Simulation summary

PET-OMAD-S+D3(BJ) (machine-learned potential) run on zinc-blende GaAs in F-43m, +3% uniaxial strain along [001], other dimensions held finished: strain-induced change in total energy = 6.246 meV per atom, tension-positive uniaxial stress = 3.006 GPa
r2SCAN+rVV10 run on Br2 Cl8 Pd5 in C2/m finished: V/N = 23.2 Å3/atom
r2SCAN+D4 run on Cl2 Nb1 Se2 in C2/m finished: ρ_calc = 4.49 g cm⁻³, formation energy ΔEcp relative to the most competing phases = -4 meV per atom
DFT (r2SCAN) run on Mo1 W1 in C2/m, (100) slab, 8.9 Å thick layer finished: avg. NN distance rNN = 2.667 Å, film thickness t from the outermost nuclear positions = 6.585 Å, smallest interatomic separation = 2.655 Å
PET-OMAD-S (machine-learned potential) run on L11 NiCu finished: compression modulus = 190 GPa
DFT (r2SCAN) run on Al1 Li1 Zn1 in Imma finished: total magnetic moment per atom = 0.00 μ_B/atom
r2SCAN+U run on PrNiO₃ perovskite in Pnma finished: formation energy = -2.42 eV per atom
PBE+D3(BJ) run on Cd3 Hg3 S3 Se2 Te1 in P31m (remark: doubtful: it includes the strain energy of another functional's geometry) finished: mixing enthalpy with respect to P3m1 CdHgSTe and P3m1 CdHgSSe = -1.145 meV per atom